Computed values

With r²SCAN+rVV10, we obtain for La3Sb2Te [Immm] a magnetic moment per formula unit of 0.00 μB. Calculations on platinum(III) oxide [Cmc21] with DFT (r2SCAN) yield a total magnetic moment of 0.00 μB per formula unit. Calculations on CuPdGaGeSe4 [I-4] with r²SCAN+rVV10 yield a net moment per formula unit of 0.00 μB. Calculations on Ni3Li [Pm-3m] with SCAN+rVV10 yield a magnetic moment of 1.61 μB per formula unit. Calculations on SnHPO3 [Cc] with r²SCAN+rVV10 yield a net magnetic moment per formula unit of 0.00 μB. Calculations on MgPdCu [Pnma] with DFT (r2SCAN) yield a magnetic moment of 0.00 μB per formula unit. With r²SCAN+rVV10, we obtain for OsSiTe [Pmn21] a net magnetic moment of 0.00 μB/formula unit. With rVV10, we obtain for NiC2N2S2 [P-1] a net magnetic moment of 0.00 μB/formula unit. With DFT (r2SCAN), we obtain for CoNi2Cu2 [R3m] (remark: another spin order may be lower) a total spin moment of 2.91 μB/formula unit. With vdW-DF2, we obtain for tetragonal dimolybdenum nitride a total magnetic moment of 0.00 μB/formula unit. Calculations on BaMn2Sn2 [I4/mmm] with vdW-DF-cx yield a total magnetic moment per formula unit of 0.00 μB. Calculations on BaMn2Ge2 [I4/mmm] with DFT (PBE) yield a net magnetic moment of 0.00 μB/formula unit. With vdW-DF2, we obtain for Sn2(BF4)Cl3 [P31m] a magnetic moment of 0.00 μB per formula unit. Calculations on L-antimony(III) oxyfluoride with r²SCAN+D4 yield a total spin moment of 0.00 μB/formula unit. Calculations on Y2Ir3Al9 [Cmcm] with DFT (r2SCAN) yield a magnetic moment of 0.00 μB/formula unit. With DFT (PBEsol), we obtain for RuCo [R-3m] a net magnetic moment per formula unit of 0.00 μB. Calculations on AuScSe2 [R-3m] with r²SCAN+rVV10 yield a net magnetic moment of 0.00 μB/formula unit. Calculations on MnPdPt2O6 [Cmmm] with DFT (PBEsol) (remark: not the ground state) yield a net moment of 4.81 μB per formula unit. Calculations on K2Pt3 [P63/mmc] with r²SCAN+rVV10 yield a magnetic moment of 0.00 μB per formula unit. With DFT (r2SCAN), we obtain for CrNi [P4/mmm] a net magnetic moment per formula unit of 0.19 μB. Calculations on Ba24ZnV7O40 [I-4m2] with r²SCAN+U (remark: the magnetic order is undecided) yield a net moment of 1.00 μB per formula unit. Calculations on Sc6Nb21C26 [Fm-3m] with DFT (r2SCAN) yield a magnetic moment of 0.00 μB per formula unit. Calculations on Sr2BiGaO6 [P21/c] with DFT (r2SCAN) yield a net magnetic moment per formula unit of 0.00 μB. Calculations on Sc3Mn4Ge4 [Immm] with DFT (r2SCAN) yield a magnetic moment per formula unit of 0.00 μB.